r2SCAN meta-GGA gives cubic spinel ZnIn2O4 a ρ_calc of 6.70 g/cm³, an energy above the lowest-energy combination of other phases of 32 meV atom⁻¹ and a cohesive energy of 4.25 eV/atom.

r²SCAN+rVV10 predicts that melt-quenched amorphous silicon boron titanium oxide (Si0.49B0.36Ti0.15O1.82) (remark: a learned potential made the glass) has a volumetric mass density of 2.275 g/cm³, an elastic modulus of 48.580 GPa, a cation coordination number (mean) of 3.725, an average nearest-neighbor bond length of 1.582 Å and a formation energy of -2.859 eV/atom.

r²SCAN+rVV10 gives melt-quenched amorphous aluminum germanium zirconium oxide (Al0.75Ge0.2Zr0.05O1.625) (remark: a learned potential made the glass) a density d of 3.68 g/cm³.

r²SCAN+rVV10 gives Hg2 O5 Zn3 in Pc a ρ_calc of 8.54 g/cm³, an energy above the lowest-energy combination of other phases of 20 meV atom⁻¹ and a cohesive energy of 3.24 eV/atom.

r2SCAN meta-GGA gives Hf4Mn2In5 in Pbam a ρ_calc of 10.29 g/cm³, an energy above the lowest-energy combination of other phases of 41 meV atom⁻¹, a cohesive energy of 4.19 eV/atom and an electronic DOS g(EF) of 0.52 per eV per atom.

r2SCAN meta-GGA predicts that Cu1 Ni2 Si2 in Cmcm has a ρ_calc of 6.85 g/cm³, an energy above the lowest-energy combination of other phases of 72 meV atom⁻¹, a cohesive energy of 4.82 eV/atom and an electronic DOS g(EF) of 0.31 per eV per atom.

r2SCAN meta-GGA gives Mn2 O5 Sr3 in Cmmm a ρ_calc of 5.349 g/cm³, an average nearest-neighbor distance of 2.136 Å, a unit-cell parameter a of 3.956 Å, a b-axis lattice constant of 20.75 Å, a c-axis lattice parameter of 3.425 Å and an average Mn-site bond length (4 nearest neighbors) of 1.968 Å.

r2SCAN meta-GGA gives C1 In1 V1 Zr1 in P-3m1 a ρ_calc of 7.009 g/cm³, an average nearest-neighbor distance of 2.367 Å, a unit-cell parameter a of 3.231 Å, a c-axis lattice parameter of 14.09 Å and an average Zr-site bond length (3 nearest neighbors) of 2.260 Å.

r2SCAN meta-GGA gives Al1 In1 O1 in P2_1/m a ρ_calc of 5.34 g/cm³, an energy above the lowest-energy combination of other phases of 73 meV atom⁻¹, a cohesive energy of 4.71 eV/atom and an electronic DOS g(EF) of 0.19 per eV per atom.

r2SCAN meta-GGA predicts that Ag8 Ga2 In1 in Cm has a ρ_calc of 9.653 g/cm³, an average nearest-neighbor distance of 2.860 Å, a unit-cell parameter a of 9.285 Å, a b-axis lattice constant of 4.039 Å, a c-axis lattice parameter of 10.66 Å and a conventional-cell β of 106.0 deg.

r²SCAN+U+rVV10 gives Cr1 O6 Sn2 in Pca2_1 a ρ_calc of 6.52 g/cm³, an energy above the lowest-energy combination of other phases of 44 meV atom⁻¹ and an electronic DOS g(EF) of 0.07 per eV per atom.

DFT (PBEsol) predicts that Au2 Sc3 Zn1 in P4/mmm has a ρ_calc of 8.860 g/cm³, an average nearest-neighbor distance of 2.880 Å, a unit-cell parameter a of 3.350 Å, a c-axis lattice parameter of 9.926 Å and an average Au-site bond length (8 nearest neighbors) of 2.901 Å.

r2SCAN meta-GGA gives In in Cmcm (no spin) a ρ_calc of 7.15 g/cm³, a cohesive energy of 2.41 eV/atom and an electronic DOS g(EF) of 0.421 per eV per atom. In experiments on In (A6, I4/mmm), the density is 7.31 g/cm³ (298 K). In experiments on In (I4/mmm), the cohesive energy is 58 kcal/mol (298 K).

r2SCAN meta-GGA predicts that a-Mo-Ta (41 at.% Ta, balance Mo) (remark: a learned potential made the glass) has a density d of 12.7 g/cm³.

r2SCAN meta-GGA gives Li8 Nb1 Se6 in R-3 a ρ_calc of 3.70 g/cm³, an energy above the lowest-energy combination of other phases of 82 meV atom⁻¹ and a cohesive energy of 3.55 eV/atom.

r2SCAN meta-GGA gives Mg19C3N7S2I in P63/mmc a ρ_calc of 2.77 g/cm³ and a cohesive energy of 3.68 eV/atom.

r2SCAN meta-GGA predicts that Co4Sn5 in C2/m has a ρ_calc of 6.21 g/cm³, an energy above the lowest-energy combination of other phases of 63 meV atom⁻¹ and an electronic DOS g(EF) of 0.35 per eV per atom.

a learned potential gives melt-quenched amorphous Ge-S-Te-Si (29.4 at.% S, 16.6 at.% Te and 16 at.% Si, balance Ge) a volumetric mass density of 3.625 g/cm³, a number density of atoms of 34.840 atoms/nm³ and a MCN of 3.092.

r²SCAN+rVV10 predicts that melt-quenched amorphous SiAlZrYON (27 at.% Si, 5 at.% Al, 3.5 at.% Zr, 3.1 at.% Y, 38.1 at.% O and 23.3 at.% N) (remark: a learned potential made the glass) has a density d of 3.30 g/cm³.

r2SCAN meta-GGA predicts that Cu1 Ge12 Sb3 Si16 in P1 has a ρ_calc of 4.10 g/cm³, an energy above the lowest-energy combination of other phases of 71 meV atom⁻¹ and a cohesive energy of 4.08 eV/atom.

r2SCAN meta-GGA gives C1 N4 Nb1 Ti4 in P6_3/mmc a ρ_calc of 5.94 g/cm³, an energy above the lowest-energy combination of other phases of 47 meV atom⁻¹, a cohesive energy of 6.83 eV/atom and an electronic DOS g(EF) of 0.45 per eV per atom.

r²SCAN0 gives Y8InAl7O24 in P-1 a ρ_calc of 5.60 g/cm³ and an energy above the lowest-energy combination of other phases of 30 meV atom⁻¹.

r²SCAN+rVV10 predicts that Ag1 Ra1 Sb1 in P6_3/mmc has a ρ_calc of 7.61 g/cm³, an energy above the lowest-energy combination of other phases of -100 meV atom⁻¹ and a cohesive energy of 3.38 eV/atom.

r2SCAN meta-GGA predicts that B2 Bi2 O7 Zn1 in Pba2 has a ρ_calc of 7.01 g/cm³, an energy above the lowest-energy combination of other phases of -6 meV atom⁻¹ and a cohesive energy of 5.13 eV/atom. As measured, it has a density of 7.036 g/cm³ (orthorhombic, single crystal).

r²SCAN+rVV10 gives Ag3 Pt1 Sb1 Te4 in Pca2_1 a ρ_calc of 8.46 g/cm³, an energy above the lowest-energy combination of other phases of 61 meV atom⁻¹, a cohesive energy of 3.31 eV/atom and an electronic DOS g(EF) of 0.32 per eV per atom.

r2SCAN meta-GGA gives BaZnSi3 in I4mm a ρ_calc of 4.631 g/cm³, an average nearest-neighbor distance of 2.712 Å, a unit-cell parameter a of 4.556 Å, a c-axis lattice parameter of 9.915 Å and a mean distance between the Si site and its first-shell neighbors of 2.559 Å.

r2SCAN meta-GGA predicts that Cu1 Ni2 Ti1 in Pmmn has a ρ_calc of 8.00 g/cm³, an energy above the lowest-energy combination of other phases of 21 meV atom⁻¹ and an electronic DOS g(EF) of 0.51 per eV per atom.

r2SCAN meta-GGA predicts that Sn1 Zn1 in Pm-3m has a ρ_calc of 7.163 g/cm³, an average nearest-neighbor distance of 3.026 Å, a unit-cell parameter a of 3.495 Å and an average Zn-site bond length (8 nearest neighbors) of 3.026 Å.

r²SCAN+rVV10 predicts that Mn1 Mo7 S16 in Amm2 has a ρ_calc of 4.78 g/cm³, an energy above the lowest-energy combination of other phases of 66 meV atom⁻¹ and a cohesive energy of 4.85 eV/atom.

r²SCAN+rVV10 predicts that LaHg2Bi in P4/mmm has a ρ_calc of 11.26 g/cm³, a cohesive energy of 2.69 eV/atom and an electronic DOS g(EF) of 0.36 per eV per atom.

r2SCAN meta-GGA predicts that double perovskite LiPr2OsO6 has a ρ_calc of 7.75 g/cm³ and an energy above the lowest-energy combination of other phases of -50 meV atom⁻¹.

r2SCAN meta-GGA predicts that O2 Pu2 S1 in P-3m1 has a ρ_calc of 10.18 g/cm³, an energy above the lowest-energy combination of other phases of -80 meV atom⁻¹ and a cohesive energy of 6.15 eV/atom. In experiments on it, the density is 9.95 g/cm³ (X-ray).